DFT (PBEsol) run on AgSnBi [I4mm], (100) surface, 6.7 Å film (remark: doubtful) finished: electronic DOS in a window of about ±0.2 eV centered on the Fermi energy = 0.478 states/eV per atom